DFT results

crystal  system  theory  first-shell Ge bond distance (max.) [angstrom]  mean lateral strain ε_lat [%]
C54 titanium digermanide  -1.5% uniaxial strain along [010]  r²SCAN  2.898  0.126